Computed values

Ba5Y8Ni4O21 (I4/m) | r2SCAN+U | modulus of rigidity 68.3 GPa | Young's modulus 175 GPa | Poisson's ratio ν 0.28 | mass per unit volume 6.11 g/cm³ | B 133 GPa | universal anisotropy factor A_U 0.31
HfTaSe4 (No. 12) | r2SCAN+rVV10 | modulus of rigidity 28.5 GPa | Young's modulus 69.0 GPa | Poisson's ratio ν 0.21 | mass per unit volume 7.96 g/cm³ | B 33.2 GPa | universal anisotropy factor A_U 3.2